Computed values

compound, symmetry, method, result
Zr3Cd, Pm-3m, r²SCAN, unit-cell volume 88.22 Å³; number of atoms in the cell 4
barium hexafluorotitanate, Fm-3m, PET-MAD-S 1.6 (machine-learned potential), unit-cell volume (Z = 4) 721.1 Å³; volume per atom 22.53 Å³
MoSeTe, Pnnm, rVV10, unit-cell volume 288.0 Å³; number of atoms in the cell 12
MoRe3Al4, P4mm, PBE, unit-cell volume (8 atoms) 116.9 Å³
YGaS2, R-3m, r2SCAN+rVV10, unit-cell volume (hexagonal axes) 282.6 Å³; number of atoms in the cell 12
Pb3CdSe4, C2/m, PBE, unit-cell volume 458.3 Å³; number of atoms in the cell 16
PtAgCuAl, Pmmm, OFR2, unit-cell volume (4 atoms) 56.83 Å³
Ag2GeSTe2, Cmc21, PBEsol, unit-cell volume (Z = 4) 647.3 Å³